PET-OMat-S (machine-learned potential) gives MoTi [No. 166] a cell volume (hexagonal axes) of 97.76 Å³, a number of formula units Z of 3 and a volume per atom of 16.29 Å³.

DFT-LDA gives CdCu$_2$SiO$_4$ [No. 12] a cell volume (16 atoms) of 181.1 Å³.